Simulation summary

Q: What does B3LYP give for tetragonal yttrium orthovanadate (space group I4₁/amd)?
A: The unit cell volume (24 atoms) is 325.7 Å³ and the volume per atom is 13.57 Å³.

Q: What does vdW-DF3-opt2 give for monoclinic NbS₄Te (space group P2₁/c)?
A: The conventional cell volume is 1106 Å³ and the number of formula units Z is 8.

Q: What does PBEsol give for cubic perovskite yttrium orthoaluminate (space group Pm3̄m)?
A: The cell volume V is 49.54 Å³ and the number of formula units Z is 1.

Task: estimate the r²SCAN+U result for K3CoO2(O2) (space group Pmmm).
Answer: volume of the unit cell (8 atoms) 161.1 Å³ and volume per atom 20.14 Å³

Task: estimate the PET-MAD-S 1.6 (machine-learned potential) result for ZrTi3Si4 (space group Pm).
Answer: volume of the conventional unit cell 124.7 Å³ and number of atoms in the cell 8

Q: What does PBEsol give for monoclinic MgRh₂SiSnY (space group C2/m)?
A: The unit cell volume is 429.3 Å³, the number of formula units Z is 4 and the volume per atom is 17.89 Å³.

Q: What does LDA give for rhombohedral COV₂ (space group R3̄m)?
A: The unit cell volume (hexagonal axes, 12 atoms) is 105.2 Å³.

Task: estimate the r2SCAN result for tetragonal BaBiHHg (space group P4/nmm).
Answer: unit cell volume 209.7 Å³ and number of atoms in the cell 8

Q: What does HSE06 give for monoclinic magnesium oxalate (space group P2₁/c)?
A: The conventional cell volume is 145.2 Å³ and the number of atoms in the cell is 14.

Q: What does r²SCAN+rVV10 give for rhombohedral O₃PbSn (space group R3̄)?
A: The conventional cell volume (hexagonal axes, Z = 6) is 491.8 Å³.

Q: What does r²SCAN+U+rVV10 give for rhombohedral Cl₆MnNa₂Sr (space group R3)?
A: The unit cell volume (hexagonal axes, Z = 3) is 759.9 Å³.

Task: estimate the PBE result for tetragonal CaO₆Pb₂Sr (space group P4/mmm).
Answer: cell volume (10 atoms) 155.4 Å³ and volume per atom 15.54 Å³

Q: What does r²SCAN+rVV10 give for tetragonal BiInNb₃ (space group P4/nmm)?
A: The unit cell volume (10 atoms) is 212.5 Å³.

Q: What does EAM (force field) give for rhombohedral CoFePt₂ (space group R3m)?
A: The volume of the unit cell (hexagonal axes, 12 atoms) is 157.3 Å³.

Task: estimate the LDA result for NiCu2 (space group Cmcm).
Answer: volume of the unit cell (12 atoms) 126.6 Å³

Task: estimate the HSEsol result for trigonal Au₃CsSe₂ (space group P3̄m1).
Answer: unit cell volume 184.1 Å³ and number of formula units Z 1

Task: estimate the r2SCAN result for CuPt-ordered AlAs₂Ga.
Answer: unit cell volume (hexagonal axes) 273.9 Å³ and number of formula units Z 3

Q: What does PBEsol give for orthorhombic AsCa₂MgP (space group Cmc2₁)?
A: The cell volume is 478.9 Å³, the number of formula units Z is 4 and the volume per atom is 23.95 Å³.

Q: What does PBE give for rhombohedral As₄Ga₅Sb (space group R3m)?
A: The cell volume (hexagonal axes, 30 atoms) is 749.5 Å³.

Task: estimate the PBE result for monoclinic Na₆OS₈Si₃ (space group P2₁/c).
Answer: cell volume V (72 atoms) 1646 Å³

Q: What does PBEsol give for monoclinic AgAu₃Cu₁₀Mg₂ (space group Cm)?
A: The cell volume V is 445.6 Å³ and the number of formula units Z is 2.

Q: What does HISS give for hexagonal Ag₂Nb₃ (space group P6₃/mmc)?
A: The volume of the conventional unit cell (Z = 2) is 204.2 Å³.

Task: estimate the SevenNet-l3i5 (machine-learned potential) result for Fe5Si7 (space group I4mm).
Answer: unit cell volume 301.2 Å³ and number of formula units Z 2

Q: What does PBEsol give for hexagonal Ni₅Si (space group P6̄2m)?
A: The unit-cell volume (6 atoms) is 62.10 Å³ and the volume per atom is 10.35 Å³.

Task: estimate the r²SCAN0 result for tetragonal BLiO₄Si (space group I4̄).
Answer: unit cell volume 129.4 Å³ and number of atoms in the cell 14

Task: estimate the PET-MAD-S 1.6 (machine-learned potential) result for rhombohedral B₄GaN₄P (space group R3m).
Answer: volume of the unit cell (hexagonal axes) 241.6 Å³, number of atoms in the cell 30 and volume per atom 8.053 Å³

Q: What does r2SCAN give for RhAuZn2 (space group I4/mmm)?
A: The conventional cell volume (8 atoms) is 114.2 Å³.

Task: estimate the SevenNet-0 (machine-learned potential) result for tetragonal rutile tin dioxide.
Answer: conventional cell volume (6 atoms) 75.59 Å³

Q: What does PET-OMAD-S (machine-learned potential) give for orthorhombic AlGe₃W₂ (space group Amm2)?
A: The unit cell volume is 178.4 Å³, the number of formula units Z is 2 and the volume per atom is 14.87 Å³.

Task: estimate the GFN1-xTB (tight binding) result for CSi3 (space group P3m1).
Answer: unit cell volume (Z = 2) 130.1 Å³

Task: estimate the PET-OMat-S (machine-learned potential) result for orthorhombic Mo₂NiPt (space group Pmm2).
Answer: unit cell volume 57.45 Å³ and number of formula units Z 1

Task: estimate the PET-OMat-S (machine-learned potential) result for hexagonal germanium monosulfide (space group P6̄m2).
Answer: unit-cell volume (Z = 1) 40.94 Å³